Simulation summary

According to r2SCAN+rVV10 and r2SCAN, Ba3Sb2P (P-62m) has a largest longitudinal e of 0.02 C/m², a largest longitudinal d of 1.0 pC/N, a largest shear d of 1.9 pC/N, a size of hydrostatic d of 0.0 pC/N, a largest longitudinal g of 10.5 mV m/N and a largest thickness coupling k2 of 0.0 %.
According to r2SCAN+rVV10 and r2SCAN, Ge2SeS (R3m, no. 160) has a largest longitudinal e of 0.63 C/m², a largest longitudinal d of 95.2 pC/N, a largest shear d of 93.8 pC/N, a size of hydrostatic d of 52.4 pC/N, a largest longitudinal g of 709 mV m/N and a largest thickness coupling k2 of 25.3 %.
According to DFT (r2SCAN), silver bismuth tungstate (I-4, no. 82) has a largest longitudinal e of 0.17 C/m², a largest longitudinal d of 6.4 pC/N, a largest shear d of 26.5 pC/N, a size of hydrostatic d of 0.0 pC/N, a largest longitudinal g of 17.8 mV m/N and a largest thickness coupling k2 of 0.1 %.
At the r2SCAN+rVV10 and r2SCAN level, Ag2CdSiTe3Se (Cm, no. 8) shows a largest longitudinal e of 0.20 C/m², a largest longitudinal d of 5.2 pC/N, a largest shear d of 8.0 pC/N, a size of hydrostatic d of 0.6 pC/N, a largest longitudinal g of 50.9 mV m/N and a largest thickness coupling k2 of 0.6 %.
According to r2SCAN+U and HSE06, Sr3CrSbO7 (I4mm) has a largest longitudinal e of 0.75 C/m², a largest longitudinal d of 3.8 pC/N, a largest shear d of 5.3 pC/N, a size of hydrostatic d of 3.2 pC/N, a largest longitudinal g of 33.2 mV m/N and a largest thickness coupling k2 of 2.3 %.
At the r2SCAN+rVV10 and r2SCAN level, MgHg2Te3 (Cmc21) shows a largest longitudinal e of 0.12 C/m², a largest longitudinal d of 4.4 pC/N, a largest shear d of 10.5 pC/N, a size of hydrostatic d of 1.4 pC/N, a largest longitudinal g of 35.1 mV m/N and a largest thickness coupling k2 of 0.2 %.
According to DFT (r2SCAN), CaZrO3 (R3c) has a largest longitudinal e of 1.86 C/m², a largest longitudinal d of 11.9 pC/N, a largest shear d of 16.7 pC/N, a size of hydrostatic d of 6.3 pC/N, a largest longitudinal g of 53.9 mV m/N and a largest thickness coupling k2 of 7.9 %.
At the r2SCAN+rVV10 and r2SCAN level, BaSrAuBi (F-43m, no. 216) shows a largest longitudinal e of 0.17 C/m², a largest longitudinal d of 6.3 pC/N, a largest shear d of 10.9 pC/N, a size of hydrostatic d of 0.0 pC/N, a largest longitudinal g of 23.4 mV m/N and a largest thickness coupling k2 of 0.2 %.
According to r2SCAN+rVV10 and r2SCAN, Mg4TeSe2S (P-4m2) has a largest longitudinal e of 0.28 C/m², a largest longitudinal d of 6.0 pC/N, a largest shear d of 11.1 pC/N, a size of hydrostatic d of 0.0 pC/N, a largest longitudinal g of 94.6 mV m/N and a largest thickness coupling k2 of 1.6 %.
At the r2SCAN+rVV10 and r2SCAN level, BaLa2S4 (I-42d, no. 122) shows a largest longitudinal e of 0.38 C/m², a largest longitudinal d of 6.5 pC/N, a largest shear d of 11.5 pC/N, a size of hydrostatic d of 0.0 pC/N, a largest longitudinal g of 36.1 mV m/N and a largest thickness coupling k2 of 0.8 %.
According to r2SCAN+U and PBEsol+U, Sr2YCu2MnO7 (Ima2, no. 46) has a largest longitudinal e of 0.24 C/m², a largest longitudinal d of 1.8 pC/N, a largest shear d of 3.4 pC/N, a size of hydrostatic d of 1.1 pC/N, a largest longitudinal g of 11.9 mV m/N and a largest thickness coupling k2 of 0.2 %.
According to DFT (r2SCAN), Bi2TiO5 (Cmc21) has a largest longitudinal e of 2.12 C/m², a largest longitudinal d of 25.3 pC/N, a largest shear d of 22.3 pC/N, a size of hydrostatic d of 45.6 pC/N, a largest longitudinal g of 59.0 mV m/N and a largest thickness coupling k2 of 13.6 %.
At the DFT (r2SCAN) level, KZn2(BO3)Cl2 (R32, no. 155) shows a largest longitudinal e of 0.13 C/m², a largest longitudinal d of 2.5 pC/N, a largest shear d of 6.6 pC/N, a size of hydrostatic d of 0.0 pC/N, a largest longitudinal g of 60.7 mV m/N and a largest thickness coupling k2 of 0.4 %.
According to DFT (r2SCAN), niobium nitride (I4_1md, no. 109) has a largest longitudinal e of 1.67 C/m², a largest longitudinal d of 3.2 pC/N, a largest shear d of 3.4 pC/N, a size of hydrostatic d of 0.6 pC/N, a largest longitudinal g of 16.2 mV m/N and a largest thickness coupling k2 of 2.2 %.
At the r2SCAN+U and HSE06 level, MnInCr2O6 (P1, no. 1) shows a largest longitudinal e of 1.04 C/m², a largest longitudinal d of 5.5 pC/N, a largest shear d of 7.9 pC/N, a size of hydrostatic d of 2.5 pC/N, a largest longitudinal g of 44.1 mV m/N and a largest thickness coupling k2 of 3.3 %.
According to r2SCAN+U and HSE06, Zn2V3O8 (P1, no. 1) has a largest longitudinal e of 2.62 C/m², a largest longitudinal d of 11.9 pC/N, a largest shear d of 13.3 pC/N, a size of hydrostatic d of 7.4 pC/N, a largest longitudinal g of 32.0 mV m/N and a largest thickness coupling k2 of 6.4 %.
At the r2SCAN+rVV10 and r2SCAN level, HgCdTe2 (Cm) shows a largest longitudinal e of 0.11 C/m², a largest longitudinal d of 3.8 pC/N, a largest shear d of 8.0 pC/N, a size of hydrostatic d of 1.4 pC/N, a largest longitudinal g of 27.7 mV m/N and a largest thickness coupling k2 of 0.1 %.
At the r2SCAN+rVV10 and r2SCAN level, BaP (P-62m, no. 189) shows a largest longitudinal e of 0.11 C/m², a largest longitudinal d of 3.6 pC/N, a largest shear d of 7.2 pC/N, a size of hydrostatic d of 0.0 pC/N, a largest longitudinal g of 36.2 mV m/N and a largest thickness coupling k2 of 0.2 %.
At the r2SCAN+rVV10 and r2SCAN level, GaAlSe3 (Cc, no. 9) shows a largest longitudinal e of 0.16 C/m², a largest longitudinal d of 2.6 pC/N, a largest shear d of 5.1 pC/N, a size of hydrostatic d of 0.4 pC/N, a largest longitudinal g of 32.7 mV m/N and a largest thickness coupling k2 of 0.4 %.
According to DFT (r2SCAN), calcium pyroniobate (Cmc2_1, no. 36) has a largest longitudinal e of 2.19 C/m², a size of hydrostatic d of 3.6 pC/N, a largest longitudinal g of 76.4 mV m/N, a largest thickness coupling k2 of 8.4 % and a largest clamped film e31f of 3.91 C/m².
According to r2SCAN+rVV10 and r2SCAN, La5InTe8 (I-4) has a largest longitudinal e of 0.32 C/m², a largest longitudinal d of 7.4 pC/N, a largest shear d of 13.4 pC/N, a size of hydrostatic d of 0.0 pC/N, a largest longitudinal g of 33.7 mV m/N and a largest thickness coupling k2 of 0.6 %.
At the DFT (r2SCAN) level, Ba3B6O11(OH)2 (Pc) shows a largest longitudinal e of 0.29 C/m², a largest longitudinal d of 2.7 pC/N, a largest shear d of 6.4 pC/N, a size of hydrostatic d of 2.0 pC/N, a largest longitudinal g of 33.0 mV m/N and a largest thickness coupling k2 of 0.6 %.
At the r2SCAN+rVV10 and HSE06 level, MgMnSe2 (P-4m2) shows a largest longitudinal e of 0.21 C/m², a largest longitudinal d of 4.8 pC/N, a largest shear d of 8.8 pC/N, a size of hydrostatic d of 0.0 pC/N, a largest longitudinal g of 73.2 mV m/N and a largest thickness coupling k2 of 0.9 %.
According to DFT (r2SCAN), Ba3SrN2F2 (Cm, no. 8) has a largest longitudinal e of 1.92 C/m², a largest longitudinal d of 52.9 pC/N, a largest shear d of 111 pC/N, a size of hydrostatic d of 4.9 pC/N, a largest longitudinal g of 119 mV m/N and a largest thickness coupling k2 of 11.8 %.
According to r2SCAN+rVV10 and r2SCAN, Ge8Te7Se (R3m, no. 160) has a largest longitudinal e of 2.67 C/m², a largest longitudinal d of 81.7 pC/N, a largest shear d of 159 pC/N, a size of hydrostatic d of 34.4 pC/N, a largest longitudinal g of 131 mV m/N and a largest thickness coupling k2 of 19.1 %.
At the DFT (r2SCAN) level, Li2B4O7 (I41cd) shows a largest longitudinal e of 0.80 C/m², a largest longitudinal d of 20.4 pC/N, a largest shear d of 16.2 pC/N, a size of hydrostatic d of 16.3 pC/N, a largest longitudinal g of 300 mV m/N and a largest thickness coupling k2 of 21.6 %.
At the DFT (r2SCAN) level, Zn5Se4S (R3m) shows a largest longitudinal e of 0.04 C/m², a largest longitudinal d of 0.4 pC/N, a largest shear d of 0.6 pC/N, a size of hydrostatic d of 0.1 pC/N, a largest longitudinal g of 5.1 mV m/N and a largest thickness coupling k2 of 0.0 %.
At the DFT (r2SCAN) level, La2GeMoO8 (I-4) shows a largest longitudinal e of 1.09 C/m², a largest longitudinal d of 22.1 pC/N, a largest shear d of 65.0 pC/N, a size of hydrostatic d of 0.0 pC/N, a largest longitudinal g of 124 mV m/N and a largest thickness coupling k2 of 4.4 %.
According to r2SCAN+rVV10 and r2SCAN, BaAg2SiTe2Se2 (C2, no. 5) has a largest longitudinal e of 0.51 C/m², a size of hydrostatic d of 9.8 pC/N, a largest longitudinal g of 146 mV m/N, a largest thickness coupling k2 of 4.6 %, a largest clamped film e31f of 0.54 C/m² and a largest harvesting figure of 2.0 GPa.
At the DFT (r2SCAN) level, CaInAlF6 (P312, no. 149) shows a largest longitudinal e of 0.68 C/m², a largest longitudinal d of 53.8 pC/N, a largest shear d of 111 pC/N, a size of hydrostatic d of 0.0 pC/N, a largest longitudinal g of 338 mV m/N and a largest thickness coupling k2 of 7.2 %.